First-principles data

In4AlAs5 [Imm2]; DFT-HSE06; mean electron mass: 0.05 m_e
massicot (OPb), sulfur on the oxygen site; DD-RSH-CAM (remark: further charges may be stable); transition level above valence band (+4/+2): 0.90 eV; transition level below conduction band (+4/+2): 2.49 eV; transition level above valence band (+2/0): 1.41 eV; transition level below conduction band (+2/0): 1.98 eV
BaBi2O4 [C2/m, monoclinic], under biaxial strain of +1.2% in the (100) plane; RS-DDH; calculated band gap: 4.22 eV
K2TlCrCl6 [P21/c]; DFT-HSE06; calculated least direct gap: 3.40 eV; calculated band gap with spin-orbit coupling: 3.35 eV
CuOPU [P4/nmm, tetragonal]; DFT-HSE06 (remark: HSE06 closes the semilocal gap, though in our runs on magnetic salts it nearly always widened so narrow a gap, so its electrons may have settled in another state); calculated band gap: 0.00 eV
ordered Sn0.5Ge0.5Te [R3m, rhombohedral], temperature: 600, bands: hse06, carriers: holes, doping: 19; AMSET without the carriers' screening of phonons (r2SCAN's bands fitted to HSE06's, with spin-orbit coupling); share of polar phonons in the pure crystal's scattering of holes at 600 K: 69 %; rate at which polar phonons scatter holes in the pure crystal at 600 K: 52.1 per ps; conductivity with 10¹⁹ holes per cm³ at 600 K by AMSET: 138 S/cm; Seebeck coefficient with 10¹⁹ holes per cm³ at 600 K by AMSET: 318 μV/K
Al4ScY5 [P4/mmm, tetragonal]; DFT-r2SCAN; interband ε2 (0.5 eV): 24; interband ε2 (0.75 eV): 19; interband ε2 (1 eV): 22; interband ε2 (1.25 eV): 29; interband ε2 (1.5 eV): 36; interband ε2 (2 eV): 25
SrLa2Co3O9 [C2/c]; r2SCAN+U; electrons per atom (filled shells, La 5d): 1.1; band centre from the Fermi level (filled shells, La 5d): -3.48 eV; electrons per atom (filled shells, La 4f): 0.2; band centre from the Fermi level (filled shells, La 4f): -2.58 eV; electrons per atom (filled shells, Co 3d): 6.8; band centre from the Fermi level (filled shells, Co 3d): -5.31 eV